Computed values

Compound & Space group & System & Functional & Remark & Result \\
\hline
Y3Co4Si4 & Immm, #71 & - & r2SCAN & - & average QTAIM atomic volume of Y 14.5 Å3; average QTAIM atomic volume of Co 16.1 Å3; average QTAIM atomic volume of Si 17.7 Å3 \\
Ti3SnO8 & P-43m, #215 & - & PBEsol & - & softest optical mode frequency at q = 0 (negative if unstable) -199.4 1/cm \\
Hf3ZrN2Te2 & P3m1, #156 & - & MS-B86bl & - & volume per atom 17.0 Å³/atom \\
Zn5Te2SSe2 & P1, #1 & ordered P1 structure with 39% unlike-atom pairs & PET-OMAD-S (machine-learned potential) & - & volume per atom 23.8 Å³/atom \\
RuSbS & P21/c, #14 & for T = 600 K & r2SCAN & - & frequency below which phonons contribute 50% of κL 67 1/cm; frequency below which phonons contribute 90% of κL 131 1/cm \\
CuZn2MnS4 & I-42m, #121 & - & HSE06 & - & calculated energy gap for one spin direction 3.73 eV \\
Sr2Ta2O7 (strontium pyrotantalate) & Cmcm, #63 & yttrium atom occupying a strontium lattice site (Y(Sr)) (12-fold site), substitution level 1/8 & PET-OMat-S (machine-learned potential) & - & substitutional energy -0.13 eV \\
Cu6AgSn & P-6m2 & - & r2SCAN & - & average net Bader charge per Cu atom -0.01 e; average net Bader charge per Ag atom -0.17 e; average net Bader charge per Sn atom 0.24 e \\
La2SnTe & I41/amd, #141 & (001) surface plane & r2SCAN & - & non-dissociative H2 adsorption energy with the r2SCAN functional -0.16 eV \\
Cs2Ba2(CO3)3 & I213, #199 & - & r2SCAN & - & highest LO frequency of the IR-active modes 1484 1/cm \\
Sc4RhIn & F-43m, #216 & - & r2SCAN & - & saturation magnetisation μ_0M_s 0.038 T; Fermi-level spin polarization 33 % \\
InGa4P2As3 & I-4m2, #119 & aluminum atom occupying a gallium lattice site (Al(Ga)) (next to 4 As), substitution level 1/20 & r2SCANh & - & calculated largest gap near EF 1.665 eV; calculated E_LUMO − E_HOMO 1.665 eV \\
BiMn2OsO8 & Cmmm, #65 & - & r2SCAN+U & - & enthalpy of formation -1.51 eV per atom \\
monoclinic gallia & - & tin–vacancy complex (Sn(Ga)–V(Ga)) & HSE06 & Sn_Ga–v_Ga can rearrange into a lower defect & magnetic moment (q = 0) 2 μB; magnetic moment (q = -2) 0 μB \\
Mn3PtO8 & R-3m, #166 & for T = 600 K & r2SCAN+U+rVV10 & - & v_median of heat carriers along the axis of largest κ 3.4 km s⁻¹; median lifetime of the phonons responsible for heat conduction along the easiest heat-flow direction 12 ps \\
GaTeCl & Pnnm, #58 & self-trapped hole & r2SCAN+rVV10 & no self-trapped carrier was found & energy gain of the trapped state over the delocalized state 0.00 eV \\